DFT results

CrLa3O6S3W in P63/m, at T = 300 K by r2SCAN → lattice thermal conductivity along the a axis within a single 100 nm grain 1.8 W/m·K, grain-interior phonon thermal conductivity parallel to b at 100 nm grain size 1.8 W/m·K, phonon thermal conductivity in the c direction inside one 100 nm grain 4.1 W/m·K
Ga2S2Te in Cc, at T = 300 K by r2SCAN+rVV10 → lattice thermal conductivity along the a axis within a single 100 nm grain 2.3 W/m·K, grain-interior phonon thermal conductivity parallel to b at 100 nm grain size 1.9 W/m·K, phonon thermal conductivity in the c direction inside one 100 nm grain 3.1 W/m·K
KGdW2O8 in C2/c, at 300 K by r2SCAN → lattice thermal conductivity along the a axis within a single 100 nm grain 1.9 W/m·K, grain-interior phonon thermal conductivity parallel to b at 100 nm grain size 0.97 W/m·K, phonon thermal conductivity in the c direction inside one 100 nm grain 2.0 W/m·K
As4BeCdSn2 in I-42m, at T = 300 K by r2SCAN+rVV10 → lattice thermal conductivity along the a axis within a single 100 nm grain 6.3 W/m·K, grain-interior phonon thermal conductivity parallel to b at 100 nm grain size 6.3 W/m·K, phonon thermal conductivity in the c direction inside one 100 nm grain 3.8 W/m·K
holmium(III) arsenate in I41/amd, at T = 600 K by r2SCAN → lattice thermal conductivity along the a axis within a single 100 nm grain 3.8 W/m·K, grain-interior phonon thermal conductivity parallel to b at 100 nm grain size 3.8 W/m·K, phonon thermal conductivity in the c direction inside one 100 nm grain 4.6 W/m·K
perovskite lanthanum rhodium oxide, at T = 600 K by r2SCAN → lattice thermal conductivity along the a axis within a single 100 nm grain 2.7 W/m·K, grain-interior phonon thermal conductivity parallel to b at 100 nm grain size 2.5 W/m·K, phonon thermal conductivity in the c direction inside one 100 nm grain 2.6 W/m·K
BaO8P2Si in C2/m, at T = 300 K by r2SCAN → lattice thermal conductivity along the a axis within a single 100 nm grain 4.0 W/m·K, grain-interior phonon thermal conductivity parallel to b at 100 nm grain size 6.9 W/m·K, phonon thermal conductivity in the c direction inside one 100 nm grain 2.0 W/m·K
AlCrLa2O6 in C2/m, at T = 600 K by r2SCAN+U → lattice thermal conductivity along the a axis within a single 100 nm grain 2.5 W/m·K, grain-interior phonon thermal conductivity parallel to b at 100 nm grain size 3.0 W/m·K, phonon thermal conductivity in the c direction inside one 100 nm grain 2.9 W/m·K
AsCrO6V in P42nm, at T = 300 K by r2SCAN+U → lattice thermal conductivity along the a axis within a single 100 nm grain 13 W/m·K, grain-interior phonon thermal conductivity parallel to b at 100 nm grain size 13 W/m·K, phonon thermal conductivity in the c direction inside one 100 nm grain 14 W/m·K
ScSbSe3 in P21/m, at 600 K by r2SCAN+rVV10 → lattice thermal conductivity along the a axis within a single 100 nm grain 1.5 W/m·K, grain-interior phonon thermal conductivity parallel to b at 100 nm grain size 2.4 W/m·K, phonon thermal conductivity in the c direction inside one 100 nm grain 0.34 W/m·K
chalcopyrite zinc germanium dinitride, at T = 600 K by r2SCAN → lattice thermal conductivity along the a axis within a single 100 nm grain 12 W/m·K, grain-interior phonon thermal conductivity parallel to b at 100 nm grain size 12 W/m·K, phonon thermal conductivity in the c direction inside one 100 nm grain 13 W/m·K
BO20P5Sr6 in I-4c2, at T = 300 K by r2SCAN → lattice thermal conductivity along the a axis within a single 100 nm grain 0.78 W/m·K, grain-interior phonon thermal conductivity parallel to b at 100 nm grain size 0.78 W/m·K, phonon thermal conductivity in the c direction inside one 100 nm grain 0.67 W/m·K